1. CaF2 (calcium fluoride) (#225), point defect V(Ca): r²SCAN with HSE06 band edges ZPL (e⁻ capture at q = -1) 7.52 eV, reorganization energy for electron capture by the q = -1 defect 2.99 eV, mean energy of the phonons coupled to electron capture by a center of charge -1 46 meV, lower bound on the HR factor for electron capture at charge -1 64.3, classical activation energy for non-radiative electron capture by a centre of charge -1 1.72 eV, PL peak position for radiative electron capture by the -1 charge state 4.53 eV
2. Ag2CdSiSe3S (#8), point defect V(Se), position 2a, x/a = 0.67, y/b = 0, z/c = 0.24: r²SCAN+rVV10 with HSE06 band edges ZPL (e⁻ capture at q = +2) 0.99 eV, reorganization energy for electron capture by the q = +2 defect 0.97 eV, mean energy of the phonons coupled to electron capture by a center of charge +2 11 meV, lower bound on the HR factor for electron capture at charge +2 91.5, classical activation energy for non-radiative electron capture by a centre of charge +2 0.00 eV
3. sphalerite (ZnS), point defect Ge(S): DD-RSH-CAM ZPL (e⁻ capture at q = +1) 2.23 eV, reorganization energy for electron capture by the q = +1 defect 0.67 eV, mean energy of the phonons coupled to electron capture by a center of charge +1 24 meV, lower bound on the HR factor for electron capture at charge +1 27.3, classical activation energy for non-radiative electron capture by a centre of charge +1 0.91 eV, PL peak position for radiative electron capture by the +1 charge state 1.56 eV
4. BaNdGaO4 (barium neodymium gallium oxide) (#19), point defect N(O), position 4a, x/a = 0.16, y/b = 0.75, z/c = 0.47: r²SCAN with HSE06 band edges ZPL (e⁻ capture at q = 0) 3.26 eV, reorganization energy for electron capture by the q = 0 defect 0.90 eV, mean energy of the phonons coupled to electron capture by a center of charge 0 49 meV, lower bound on the HR factor for electron capture at charge 0 18.3, classical activation energy for non-radiative electron capture by a centre of charge 0 1.54 eV, PL peak position for radiative electron capture by the 0 charge state 2.36 eV
5. o-P2O5, point defect Cl(O), 16b position, fractional coordinates 0.08, 0.31, 0.02: r²SCAN with HSE06 band edges (remark: further charges may be stable) ZPL for capture of a valence-band hole (initial charge state -1) 4.55 eV, lattice reorganization energy λ (h⁺ capture, initial q = -1) 1.71 eV, average phonon energy ⟨ħω⟩ for hole trapping at a defect of charge -1 66 meV, lower limit on the Huang–Rhys factor for hole capture by a center of charge -1 26.0, classical hole capture barrier (q = -1) 1.18 eV, PL band maximum ħω_max for radiative capture of a VBM hole in charge state -1 2.84 eV
6. PdSeO3 (#11), point defect C(O), Wyckoff 2e, x = 0.29, y = 0.25, z = 0.94: r²SCAN+rVV10 with HSE06 band edges (remark: further charges may be stable) ZPL for capture of a valence-band hole (initial charge state -1) 1.85 eV, lattice reorganization energy λ (h⁺ capture, initial q = -1) 0.41 eV, average phonon energy ⟨ħω⟩ for hole trapping at a defect of charge -1 63 meV, lower limit on the Huang–Rhys factor for hole capture by a center of charge -1 6.5, classical hole capture barrier (q = -1) 1.27 eV, PL band maximum ħω_max for radiative capture of a VBM hole in charge state -1 1.44 eV
7. delta-GaSe, point defect F(Se), position 2a, x/a = 0, y/b = 0, z/c = 0.36: r²SCAN+rVV10 with HSE06 band edges ZPL (e⁻ capture at q = 0) 1.01 eV, reorganization energy for electron capture by the q = 0 defect 0.64 eV, mean energy of the phonons coupled to electron capture by a center of charge 0 11 meV, lower bound on the HR factor for electron capture at charge 0 56.8, classical activation energy for non-radiative electron capture by a centre of charge 0 0.05 eV
8. SrZnSn(PO4)2 (P-1), Sb on Sn's site: r²SCAN with HSE06 band edges (remark: further charges may be stable) ZPL for capture of a valence-band hole (initial charge state -1) 2.70 eV, lattice reorganization energy λ (h⁺ capture, initial q = -1) 1.29 eV, average phonon energy ⟨ħω⟩ for hole trapping at a defect of charge -1 46 meV, lower limit on the Huang–Rhys factor for hole capture by a center of charge -1 28.3, classical hole capture barrier (q = -1) 0.39 eV, PL band maximum ħω_max for radiative capture of a VBM hole in charge state -1 1.41 eV
9. zincblende GaAs (#216), point defect Ba(Ga): r²SCAN with HSE06 band edges ZPL (e⁻ capture at q = 0) 0.73 eV, reorganization energy for electron capture by the q = 0 defect 0.33 eV, mean energy of the phonons coupled to electron capture by a center of charge 0 20 meV, classical activation energy for non-radiative electron capture by a centre of charge 0 0.12 eV, PL peak position for radiative electron capture by the 0 charge state 0.40 eV, emission linewidth at 300 K for electron capture by the 0 charge state 0.32 eV
10. La2O2Te (#139), point defect V(Te): r²SCAN with HSE06 band edges (remark: further charges may be stable) ZPL for capture of a valence-band hole (initial charge state +1) 1.62 eV, lattice reorganization energy λ (h⁺ capture, initial q = +1) 0.41 eV, average phonon energy ⟨ħω⟩ for hole trapping at a defect of charge +1 31 meV, lower limit on the Huang–Rhys factor for hole capture by a center of charge +1 13.3, classical hole capture barrier (q = +1) 0.90 eV, PL band maximum ħω_max for radiative capture of a VBM hole in charge state +1 1.21 eV
11. Ag3Cu3P2S8 (#1), point defect Ag(i): r²SCAN with HSE06 band edges (remark: further charges may be stable) ZPL for capture of a valence-band hole (initial charge state -1) 1.84 eV, lattice reorganization energy λ (h⁺ capture, initial q = -1) 0.35 eV, average phonon energy ⟨ħω⟩ for hole trapping at a defect of charge -1 23 meV, lower limit on the Huang–Rhys factor for hole capture by a center of charge -1 15.1, classical hole capture barrier (q = -1) 1.61 eV, PL band maximum ħω_max for radiative capture of a VBM hole in charge state -1 1.49 eV
12. Zn4B6O13 (#217), point defect Mn(Zn): r²SCAN with HSE06 band edges ZPL (e⁻ capture at q = +1) 3.85 eV
13. Cs2LiScCl6 (cesium lithium scandium chloride) (#166), point defect Li(Sc), position 3a, x/a = 0, y/b = 0, z/c = 0: r²SCAN+rVV10 with HSE06 band edges (remark: further charges may be stable) ZPL (e⁻ capture at q = -1) 3.06 eV, reorganization energy for electron capture by the q = -1 defect 1.66 eV, mean energy of the phonons coupled to electron capture by a center of charge -1 30 meV, lower bound on the HR factor for electron capture at charge -1 54.9, classical activation energy for non-radiative electron capture by a centre of charge -1 0.30 eV, PL peak position for radiative electron capture by the -1 charge state 1.40 eV
14. Li3BS3 (#62), point defect V(Li), on the 8d position, fractional coordinates 0.17, 0.51, 0.6: r²SCAN with HSE06 band edges (remark: further charges may be stable) ZPL (e⁻ capture at q = 0) 2.73 eV, reorganization energy for electron capture by the q = 0 defect 0.91 eV, mean energy of the phonons coupled to electron capture by a center of charge 0 49 meV, lower bound on the HR factor for electron capture at charge 0 18.8, classical activation energy for non-radiative electron capture by a centre of charge 0 0.90 eV, PL peak position for radiative electron capture by the 0 charge state 1.82 eV
15. Ga3AlSb4 (P-43m), Ga vacancy: r²SCAN+rVV10 with HSE06 band edges (remark: further charges may be stable) ZPL (e⁻ capture at q = -2) 0.58 eV, reorganization energy for electron capture by the q = -2 defect 0.19 eV, mean energy of the phonons coupled to electron capture by a center of charge -2 18 meV, lower bound on the HR factor for electron capture at charge -2 10.3, classical activation energy for non-radiative electron capture by a centre of charge -2 0.21 eV, PL peak position for radiative electron capture by the -2 charge state 0.39 eV
16. MoO3 (P63/m), Cl on O's site, site 6h at 0.01 0.28 0.25: r²SCAN with HSE06 band edges (remark: further charges may be stable) ZPL for capture of a valence-band hole (initial charge state 0) 2.80 eV, lattice reorganization energy λ (h⁺ capture, initial q = 0) 0.66 eV, average phonon energy ⟨ħω⟩ for hole trapping at a defect of charge 0 75 meV, lower limit on the Huang–Rhys factor for hole capture by a center of charge 0 8.8, classical hole capture barrier (q = 0) 1.71 eV, PL band maximum ħω_max for radiative capture of a VBM hole in charge state 0 2.13 eV
17. Mg2SiO4 (#227), point defect V(O): r²SCAN with HSE06 band edges ZPL for capture of a valence-band hole (initial charge state 0) 3.57 eV
18. CdZn4Te4S (Imm2), V on Zn's site, site 4d at 0 0.41 0.05: r²SCAN+rVV10 with HSE06 band edges (remark: further charges may be stable) ZPL (e⁻ capture at q = +1) 1.15 eV, reorganization energy for electron capture by the q = +1 defect 0.25 eV, mean energy of the phonons coupled to electron capture by a center of charge +1 24 meV, lower bound on the HR factor for electron capture at charge +1 10.5, classical activation energy for non-radiative electron capture by a centre of charge +1 0.83 eV, PL peak position for radiative electron capture by the +1 charge state 0.90 eV
19. Cu2MgSiSeS3 (#8), point defect V(S), position 2a, x/a = 0.89, y/b = 0, z/c = 0.73: r²SCAN with HSE06 band edges (remark: further charges may be stable) ZPL (e⁻ capture at q = +2) 1.65 eV, reorganization energy for electron capture by the q = +2 defect 0.32 eV, mean energy of the phonons coupled to electron capture by a center of charge +2 34 meV, lower bound on the HR factor for electron capture at charge +2 9.2, classical activation energy for non-radiative electron capture by a centre of charge +2 1.41 eV, PL peak position for radiative electron capture by the +2 charge state 1.33 eV
20. argutite (GeO2), point defect S(O): DD-RSH-CAM ZPL (e⁻ capture at q = +1) 2.93 eV, reorganization energy for electron capture by the q = +1 defect 0.91 eV, mean energy of the phonons coupled to electron capture by a center of charge +1 80 meV, lower bound on the HR factor for electron capture at charge +1 11.4, classical activation energy for non-radiative electron capture by a centre of charge +1 1.12 eV, PL peak position for radiative electron capture by the +1 charge state 2.02 eV
21. AgMg2InTe4 (I-42m), In vacancy: r²SCAN+rVV10 with HSE06 band edges ZPL (e⁻ capture at q = 0) 1.13 eV, reorganization energy for electron capture by the q = 0 defect 1.18 eV, mean energy of the phonons coupled to electron capture by a center of charge 0 14 meV, lower bound on the HR factor for electron capture at charge 0 84.5, classical activation energy for non-radiative electron capture by a centre of charge 0 0.00 eV
22. InGeS3 (P-31m), N on S's site: r²SCAN+rVV10 with HSE06 band edges ZPL for capture of a valence-band hole (initial charge state -1) 0.96 eV, lattice reorganization energy λ (h⁺ capture, initial q = -1) 0.45 eV, average phonon energy ⟨ħω⟩ for hole trapping at a defect of charge -1 27 meV, lower limit on the Huang–Rhys factor for hole capture by a center of charge -1 16.6, classical hole capture barrier (q = -1) 0.14 eV, PL band maximum ħω_max for radiative capture of a VBM hole in charge state -1 0.51 eV
23. 4H-SiC (P63mc), Co on C's site, site 2a at 0 0 0.19: HSE06 ZPL for capture of a valence-band hole (initial charge state 0) 2.29 eV, lattice reorganization energy λ (h⁺ capture, initial q = 0) 0.57 eV, average phonon energy ⟨ħω⟩ for hole trapping at a defect of charge 0 58 meV, lower limit on the Huang–Rhys factor for hole capture by a center of charge 0 9.8, classical hole capture barrier (q = 0) 1.30 eV, PL band maximum ħω_max for radiative capture of a VBM hole in charge state 0 1.72 eV
24. cotunnite HfO2 (Pnma), interstitial O: r²SCAN with HSE06 band edges ZPL for capture of a valence-band hole (initial charge state -2) 3.19 eV, classical hole capture barrier (q = -2) 0.09 eV